Simulation summary

formula, symmetry, system, theory, remark, result
monoclinic La₂NiSn₂, C2/m, -, r2SCAN, -, L* (CIELAB colour) 72; CIE a* 1; b* value 0.00; C* 1
tetragonal Pb₂Cu(OH)₄Cl₂, P4mm, -, HSE06, -, calculated E_g (direct) 3.82 eV; calculated E_gap with SO coupling 3.79 eV
orthorhombic PbSr₂RhO₅, Immm, -, LDA, -, volume per atom 14 Å³ per atom
triclinic Mn₂FeGaO₆, P1, -, r²SCAN+U, -, Fe-site V_zz 3.49 ×10²¹ V/m²; asymmetry parameter η of the Fe EFG tensor 0.79; Ga-site V_zz 3.98 ×10²¹ V/m²; asymmetry parameter η of the Ga EFG tensor 0.57; unsigned quadrupole coupling constant (QCC) of Ga 16.4 MHz; maximum gallium nuclear quadrupole resonance (NQR) frequency 8.66 MHz
monoclinic TlH₅P₂O₈, C2/c, electron transport, r²SCAN + SOC, -, thermoelectric power at room temperature and a carrier density of 1e+18 cm⁻³ -628 μV K⁻¹; thermoelectric power at room temperature and a carrier density of 1e+19 cm⁻³ -431 μV K⁻¹; thermoelectric power at room temperature and a carrier density of 1e+20 cm⁻³ -245 μV K⁻¹; thermoelectric power at room temperature and a carrier density of 1e+21 cm⁻³ -94 μV K⁻¹
monoclinic SrPt₄P₆, C2/m, -, r2SCAN, -, shear modulus of elasticity 77 GPa; tensile modulus 197 GPa
tetragonal Ga₂AlSb₃, I-4m2, "antimony-on-aluminum antisite, growth conditions giving the lowest defect formation energy", r²SCAN+rVV10 with HSE06 band edges, -, formation energy at the VBM for charge state -4 7.33 eV
SnSb2Te4, R-3m, "Ti substituting for Sn, 1 in 4", LDA, "doubtful: the moment doesn't fit the electron count, so bands are partly filled on this k-mesh", M_tot per cell 1.478 μ_B; maximum local spin moment 0.928 μ_B
orthorhombic Mg₂C₃, Pnnm, -, HSE06, -, calculated smallest direct gap 3.519 eV
rhombohedral CuAl₄InO₈, R3m, same cell size and shape as CuAl₄GaO₈, SevenNet-0 (machine-learned potential), without LO-TO splitting, highest-frequency Γ mode without LO–TO splitting 775 cm⁻¹
Ca3Pt8In, Cm, "Sc substituting for Ca (next to 4 Ca and 12 Pt), 1 in 9", PBEsol, -, substitution energy 0.1 eV
Sc2AuAl, P4/mmm, on the lattice of Sc2AuIn, vdW-DF3-opt1, -, DOS within ~0.2 eV of E_F 0.678 states/eV per atom; average v_F 3.572 10⁵ m/s